formula; symmetry; theory; result
YAl2Sn2; Cmcm; r²SCAN; "tin 5p occupation number per atom 2.6; occupied Sn 5p band centre relative to E_F -3.07 eV"
CsRb₂CoCl₅; I4/mcm, No. 140; r²SCAN+U+rVV10; "chlorine 3p occupation number per atom 5.7; centroid of the occupied Cl 3p PDOS (E_VBM = 0) -1.41 eV"